Simulation summary

Compound; Space group; Case; Theory; Result
B2 AlPd; Pm-3m, No. 221; Ni_{Pd}, sublattice concentration 1/16; DFT (LDA); density of states within about 0.4 eV of the Fermi energy 0.338 states/eV per atom
La3YSc4Sb4; I4mm; +3.6% shear strain between [001] and [100]; MVS; density of states within about 0.4 eV of the Fermi energy 0.880 states/eV per atom
Mo2Nb2CN3; P3m1, No. 156; vanadium-for-Nb substitution (site 2 of 2), 25% V doping; DFT (PBEsol); density of states within about 0.4 eV of the Fermi energy 0.450 states/eV per atom
A15 triniobium tin; -; Mg_{Nb}, sublattice concentration 1/24; hybrid DFT (HSE06); density of states within about 0.4 eV of the Fermi energy 0.739 states/eV per atom
InSn; P4/mmm; 3 + 3 superlattice; hybrid DFT (HSE06); density of states within about 0.4 eV of the Fermi energy 0.405 states/eV per atom
LaAu2Zn2; I4/mmm; Mg substituting for Zn, 1 in 10; HSE12s; density of states within about 0.4 eV of the Fermi energy 0.476 states/eV per atom
Nb5Ru; P4/mmm; neutral Nb vacancy (site 1 of 3), 24-atom cell; vdW-DF3-opt2; density of states within about 0.4 eV of the Fermi energy 0.864 states/eV per atom
WNi3; I4/mmm; neutral W vacancy, 36-atom cell; hybrid DFT (HSE06); density of states within about 0.4 eV of the Fermi energy 0.383 states/eV per atom
Zn2Sr; Imma, No. 74; fixed SrAl2 cell; DFT (PBEsol); "density of states within about 0.4 eV of the Fermi energy 0.655 states/eV per atom; ρ_0λ averaged over transport directions 20.32 10⁻¹⁶ Ω m²"
AlB2-type yttrium diboride; -; Lu_{Y}, sublattice concentration 1/8; hybrid DFT (HSE06); density of states within about 0.4 eV of the Fermi energy 0.230 states/eV per atom
Ti3HfS3Se5; P3m1, No. 156; -; HLE17; density of states within about 0.4 eV of the Fermi energy 0.331 states/eV per atom
Heusler SnNi2Hf; -; Nb_{Hf}, sublattice concentration 1/8; DFT (r2SCAN); density of states within about 0.4 eV of the Fermi energy 0.478 states/eV per atom
Ni2VSi3; P-4m2, No. 115; -; hybrid DFT (HSE06); density of states within about 0.4 eV of the Fermi energy 0.411 states/eV per atom
In12NiCo; I4/mmm, No. 139; +0.75% (110) biaxial strain; DFT (PBEsol); "density of states within about 0.4 eV of the Fermi energy 0.556 states/eV per atom; average in-plane stress (tensile positive) 0.570 GPa"
RuCu8Al3; P3m1; neutral Al vacancy (next to 5 Cu and 3 Ru), 48-atom cell; DFT (r2SCAN); density of states within about 0.4 eV of the Fermi energy 0.378 states/eV per atom
Ag2Ta3; Fmmm, No. 69; -; DFT (PBEsol); "density of states within about 0.4 eV of the Fermi energy 0.588 states/eV per atom; maximum zone-centre vibrational frequency of the computational cell 186.5 cm⁻¹"